Computed values

Bi$_{2}$DyRb$_{3}$Te$_{6}$ (C2/m, no. 12) by r2SCAN+rVV10 -> VB1–VB2 splitting 0.03 eV
half-Heusler HfPdSn (F-43m), holes by HSE06 with spin–orbit coupling -> peak τ-scaled power factor σS²/τ at 300 K 15 ×10¹⁰ W/(m K² s), peak τ-scaled power factor σS²/τ at 600 K 38 ×10¹⁰ W/(m K² s), peak τ-scaled power factor σS²/τ at 900 K 64 ×10¹⁰ W/(m K² s)
Pt$_{3}$NdB (P4mm, no. 99) by r2SCAN -> occupation n_5d per Nd atom 2.1, neodymium 5d band centre (filled states only, Fermi level at zero) -3.81 eV, occupation n_5d per Pt atom 8.9, platinum 5d band centre (filled states only, Fermi level at zero) -3.83 eV, occupation n_2p per B atom 2.5, boron 2p band centre (filled states only, Fermi level at zero) -4.69 eV
Ba2MnTe2F2 (P-4m2) by r2SCAN+rVV10 -> average volume per atom 27.0 Å^3/atom